1. Ra2CdAs2 (space group Cmc21): r2SCAN+rVV10 cell volume (Z = 4) 692.8 Å³
2. Ag10PtAu (space group No. 69): HSE06 cell volume (Z = 4) 834.5 Å³
3. Mn3ISn2N (space group R3m): SevenNet-l3i5 (machine-learned potential) (remark: doubtful: it relaxed to a cell whose proportions differ from the given one's by over 8%) cell volume (hexagonal axes, Z = 3) 390.4 Å³
4. HfTaNbC3 (space group P-3m1): MS-B86bl cell volume (Z = 2) 138.2 Å³
5. TiMnAs (space group P-62m): r2SCAN cell volume 132.1 Å³, number of atoms in the cell 9
6. Li2BaCaP2 (space group No. 164): optB88-vdW cell volume 133.1 Å³, number of formula units Z 1
7. Pb4S2SeTe (space group No. 119): LDA cell volume (16 atoms) 434.4 Å³
8. Au (space group No. 166): PBE cell volume (hexagonal axes) 54.04 Å³, number of atoms in the cell 3
9. Hg4Se3Te (space group No. 156): LDA cell volume 236.5 Å³, number of formula units Z 1
10. ZrPtGe (space group No. 216): PBEsol cell volume 230.1 Å³, number of formula units Z 4
11. Y2Pd2Al (space group Immm): r2SCAN cell volume 208.9 Å³, number of formula units Z 2
12. MgIr2Ga2 (space group No. 127): r2SCAN cell volume (Z = 2) 150.8 Å³
13. BaSeF (space group C2/m): r2SCAN+rVV10 cell volume (Z = 4) 289.3 Å³
14. Ti3PtCo2 (space group No. 123): PBEsol cell volume (Z = 1) 80.65 Å³, volume per atom 13.44 Å³
15. L10 FePt (space group No. 123): LDA cell volume (2 atoms) 25.97 Å³
16. In2SbSe (space group P4/mmm): PBEsol cell volume 103.4 Å³, number of atoms in the cell 4
17. TiZrIn (space group No. 194): PET-OMat-S (machine-learned potential) cell volume (6 atoms) 123.4 Å³
18. Cu2Fe5(PO4)6 (space group P-1): r2SCAN+U cell volume (37 atoms) 408.9 Å³, volume per atom 11.05 Å³
19. Tl2O2ClI (space group No. 25): rVV10 cell volume (6 atoms) 145.6 Å³
20. CuGa2AsSe2 (space group I-4m2): LDA+U cell volume (12 atoms) 255.4 Å³
21. Rh3Al4 (space group R-3m): r2SCAN cell volume (hexagonal axes, 21 atoms) 306.6 Å³
22. LaCoGe (space group No. 129): SevenNet-l3i5 (machine-learned potential) cell volume 124.7 Å³, number of atoms in the cell 6, volume per atom 20.78 Å³
23. Cu2CdGeTe4 (space group No. 121): SOGGA cell volume 441.8 Å³, number of formula units Z 2
24. Hg3Zn2STe4 (space group Cm): r2SCAN cell volume (20 atoms) 609.7 Å³
25. Ti6BSi2 (space group P-62m): r2SCAN cell volume (9 atoms) 131.2 Å³
26. HfZrMo2N4 (space group No. 25): r2SCAN cell volume 86.84 Å³, number of atoms in the cell 8, volume per atom 10.86 Å³
27. Ti3Co3Ni2Al2 (space group C2/m): PBEsol cell volume 245.7 Å³, number of atoms in the cell 20, volume per atom 12.28 Å³
28. Na2H2Cl3F (space group No. 6): PBEsol cell volume 149.9 Å³, number of atoms in the cell 8
29. Nb2TiRe (space group No. 10): PBEsol cell volume (4 atoms) 64.72 Å³
30. NaCl-type BaS: MACE-MPA-0+D3(BJ) (machine-learned potential) cell volume 262.0 Å³, number of formula units Z 4, volume per atom 32.75 Å³
31. FeSi-type RuGe: r2SCANh cell volume 113.0 Å³, number of atoms in the cell 8, volume per atom 14.12 Å³
32. Mg2TaO3 (space group No. 164): PBEsol cell volume 58.02 Å³, number of formula units Z 1, volume per atom 9.669 Å³